We ran r²SCAN+rVV10 with HSE06 band edges on the v_Sn defect in chalcopyrite cadmium tin diphosphide [I-42d, #122] (in the growth limit that most favours this defect) and found that its formation energy with Fermi level at valence band top (charge +2) is 1.45 eV, its formation energy with Fermi level at valence band top (charge +1) is 1.53 eV, its formation energy with Fermi level at valence band top (charge 0) is 1.83 eV, its formation energy with Fermi level at valence band top (charge -1) is 3.33 eV and its formation energy with Fermi level at valence band top (charge -2) is 4.76 eV.
We ran r²SCAN with HSE06 band edges on the Be_B defect in w-boron nitride [P63mc, #186] (in the growth limit that most favours this defect) (remark: further charges may be stable) and found that its formation energy with Fermi level at valence band top (charge 0) is 2.61 eV and its formation energy with Fermi level at valence band top (charge -1) is 2.96 eV.